FeCo3 in Pm-3m by DFT (LDA) -> magnetic moment 6.86 μB/formula unit
Mg2OsCu3 in R-3m by DFT (r2SCAN) -> magnetic moment 0.00 μB/formula unit
Ga2B in P1 by DFT (r2SCAN) -> magnetic moment 0.00 μB/formula unit
PtSi3P2 in P1 by r2SCAN+rVV10 -> magnetic moment 0.00 μB/formula unit
CrFePt6 in P4/mmm by DFT (r2SCAN) -> magnetic moment 0.00 μB/formula unit
MgCdPo2 in R3m by r2SCAN+rVV10 -> magnetic moment 0.00 μB/formula unit
NaTlO in R3m by r2SCAN+rVV10 -> magnetic moment 0.00 μB/formula unit
Ca3MgO4 in Cmmm by PBE0 -> magnetic moment 0.00 μB/formula unit
ScMnPb in Pnma by AM05 -> magnetic moment 0.00 μB/formula unit
cesium copper trichloride (CsCuCl3) in Pbcn by DFT-PBE -> magnetic moment 0.00 μB/formula unit
AgMo3O6(PO4)2 in P2_1/m by r2SCAN+U -> magnetic moment 1.0 μB/formula unit
Gd2Ni7AlP3 in I-4m2 by PBE+U (remark: another spin order may be lower) -> magnetic moment 14.16 μB/formula unit
Li3Ag2Al3Se6Br2 in I-43m by r2SCAN+rVV10 -> magnetic moment 0.00 μB/formula unit
cobalt diphosphide (CoP2) in P2_1/c by DFT-PBEsol -> magnetic moment 0.00 μB/formula unit
Hg4(OH)Cl3 in Pm by r2SCAN+D4 -> magnetic moment 0.00 μB/formula unit
kyawthuite (bismuth antimonate) by r2SCAN+rVV10 -> magnetic moment 0.00 μB/formula unit
Ga8TiGe3Br32 in C2/m by rev-vdW-DF2 (remark: the magnetic order is undecided) -> magnetic moment 2.00 μB/formula unit
Sc6GeTe5 in P-62m by DFT (r2SCAN) -> magnetic moment 0.00 μB/formula unit
ZnV4N3 in P-6m2 by DFT (r2SCAN) -> magnetic moment 0.00 μB/formula unit
Ta4N in P2/m by DFT (r2SCAN) -> magnetic moment 0.00 μB/formula unit
Cu2CoSbO5 in P2_1/c by r2SCAN+U+rVV10 (remark: the magnetic order is undecided) -> magnetic moment 2.00 μB/formula unit
ScZnGa2 in P4/mmm by DFT (r2SCAN) -> magnetic moment 0.00 μB/formula unit
KFe2S3 in Cmcm by DFT (r2SCAN) -> magnetic moment 0.00 μB/formula unit
lithium cyanamide (Li2CN2) in I4/mmm by DFT (r2SCAN) -> magnetic moment 0.00 μB/formula unit
SrPbNiWO6 in F-43m by DFT (r2SCAN) (remark: another spin order may be lower) -> magnetic moment 2.0 μB/formula unit
ZrFe2SiC in Cmcm by DFT (r2SCAN) -> magnetic moment 0.00 μB/formula unit
CoPt2Cu2 in R-3m by DFT (LDA) (remark: another spin order may be lower) -> magnetic moment 2.12 μB/formula unit
K3Rh5Te10 in Cm by DFT (r2SCAN) -> magnetic moment 0.00 μB/formula unit
Tl3Ac2PuSe6 in C2/m by r2SCAN+rVV10 -> magnetic moment 5.00 μB/formula unit
Co2Sb2O5 in C2/m by r2SCAN+U+rVV10 -> magnetic moment 0.00 μB/formula unit
LuScIr2 in Fm-3m by DFT (r2SCAN) -> magnetic moment 0.00 μB/formula unit
La3OsI3 in I4132 by r2SCAN+rVV10 -> magnetic moment 0.00 μB/formula unit